silver uranium vanadium oxide (AgUVO6) (space group P2_1/c) was studied in DFT-r2SCAN, where its energy above hull equals 0.0 meV/atom, its cohesive energy equals 5.82 eV/atom, its density equals 6.23 g/cm³ and its formation energy with spin-orbit coupling equals -2.494 eV/atom.
MnGa2TeSe3 (space group P1) was studied in r2SCAN+rVV10, where its energy above hull equals 15 meV/atom, its cohesive energy equals 3.56 eV/atom, its density equals 5.05 g/cm³ and its formation energy with spin-orbit coupling equals -0.676 eV/atom.
KNpO2(NO3)3 (space group C2/c) was studied in DFT-r2SCAN, where its energy above hull equals 0.0 meV/atom, its cohesive energy equals 4.39 eV/atom, its density equals 3.59 g/cm³ and its formation energy with spin-orbit coupling equals -1.219 eV/atom.
rubidium chromium sulfide (Rb4CrS4) (space group P4_2/nmc) was studied in r2SCAN+rVV10, where its energy above hull equals 16 meV/atom, its cohesive energy equals 3.40 eV/atom and its density equals 3.05 g/cm³.
NaZnCrCl6 (space group P-31c) was studied in r2SCAN+U, where its energy above hull equals 21 meV/atom and its density equals 2.87 g/cm³.
Na2SiO2(OH)2·5H2O (space group P2_1) was studied in r2SCAN+rVV10, where its energy above hull equals 0.0 meV/atom, its cohesive energy equals 3.99 eV/atom and its density equals 1.92 g/cm³. In experiments on Na2SiO3(H2O)6 (phase not stated), the density is 1.807 g/cm³.
Within DFT-r2SCAN, Ba2ZrGeO6 (space group Fm-3m) is found to have an energy above hull of 32 meV/atom, a cohesive energy of 6.09 eV/atom and a density of 6.71 g/cm³.
Within r2SCAN+U, Tl2FeVF6 (space group I4/mmm) is found to have an energy above hull of 11 meV/atom, a density of 7.11 g/cm³ and a formation energy with spin-orbit coupling of -2.422 eV/atom.
Tl2PdI2Cl4 (space group C2/m) was studied in r2SCAN+rVV10, where its energy above hull equals 15 meV/atom, its cohesive energy equals 2.72 eV/atom, its density equals 5.69 g/cm³ and its formation energy with spin-orbit coupling equals -0.760 eV/atom.
Within DFT-r2SCAN, cesium gallium fluoride (Cs3Ga2F9) (space group P6_3/mmc) is found to have an energy above hull of 0.0 meV/atom, a cohesive energy of 4.16 eV/atom and a density of 4.65 g/cm³.
Ba2CaB6O12 (space group R-3) was studied in DFT-r2SCAN, where its energy above hull equals 0.0 meV/atom, its cohesive energy equals 6.60 eV/atom and its density equals 3.63 g/cm³.
Within r2SCAN+rVV10, TlCa2ScBr8 (space group P2/m) is found to have an energy above hull of 72 meV/atom, a cohesive energy of 3.80 eV/atom, a density of 4.12 g/cm³ and a formation energy with spin-orbit coupling of -1.881 eV/atom.